Simulation summary

According to r2SCAN+U, tetragonal NiCoFeF6 (P42nm) has an E_above_hull of 3 meV per atom and a density ρ of 4.54 g/cm3. According to r2SCAN+U, monoclinic BaLuFe4O7 (P21) has an E_above_hull of 33 meV per atom and a density ρ of 6.06 g/cm3.